the Boltzmann equation for a metal (on r2SCAN's electron-phonon coupling, with PBEsol's spin-orbit correction) gives BaPt3Zn2 [P6/mmm] (spin-orbit: if heavy) a phonon-limited electrical resistivity at 300 K (r2SCAN, including any spin-orbit correction) of 12.64 μΩ cm, a phonon-limited resistivity at 300 K along the most conductive direction (r2SCAN, with any spin-orbit correction) of 6.25 μΩ cm, a resistivity anisotropy ρ_max/ρ_min (r2SCAN, with any spin-orbit correction) of 4.13, an electron mean free path λ at 300 K (r2SCAN, with any SOC correction) of 12.3 nm, a Drude momentum relaxation time of electrons at 300 K in r2SCAN, with any spin-orbit coupling correction included of 16.5 fs and a r2SCAN resistivity of a square wire of width 8 nm at 300 K, including any spin-orbit correction of 10.8 μΩ cm.
phonons alone in r2SCAN, at 300 K predicts that Y4BS3 [I4/mmm] (spin-orbit: if heavy) has a phonon-limited electrical resistivity at 300 K (r2SCAN, including any spin-orbit correction) of 26.13 μΩ cm and an electron mean free path λ at 300 K (r2SCAN, with any SOC correction) of 10.8 nm.
the Boltzmann equation for a metal (on r2SCAN's electron-phonon coupling, with PBEsol's spin-orbit correction) predicts that ScHfB4 [P6/mmm] (spin-orbit: if heavy) has a phonon-limited electrical resistivity at 300 K (r2SCAN, including any spin-orbit correction) of 11.60 μΩ cm, a minimum eigenvalue of the electron-phonon resistivity tensor ρ_e-ph at 300 K of 9.93 μΩ cm, a resistivity anisotropy ρ_max/ρ_min of 1.76, an electron mean free path λ at 300 K (r2SCAN, with any SOC correction) of 16.5 nm, a Drude momentum relaxation time of electrons at 300 K in r2SCAN, with any spin-orbit coupling correction included of 21.7 fs and a r2SCAN resistivity of a square wire of width 8 nm at 300 K, including any spin-orbit correction of 22.8 μΩ cm.